crystal & symmetry & theory & result \\
\hline
Ba2 O6 Sr1 W1 & C2/m & DFT (r2SCAN) & C44 27.2 GPa; C55 60.1 GPa; C66 23.2 GPa; C15 11.7 GPa; C25 -15.9 GPa; C35 -15.2 GPa \\
Ge1 Mg1 O6 Sc2 & R3 & MACE-MPA-0 (machine-learned potential) & volume 10.9 A^3/atom \\
Cr1 Mn1 & P4/nmm & DFT-PBEsol & D(E) averaged from about 0.2 eV below to about 0.2 eV above E$_{F}$ 1.285 states/eV per atom; average Fermi velocity 2.469 10⁵ m/s \\
Rb3 Sb2 Sc1 Se6 & C2/m & r2SCAN+rVV10 & absolute value of the nuclear quadrupole coupling constant of antimony 12.3 MHz; highest pure quadrupole resonance frequency of antimony 3.70 MHz \\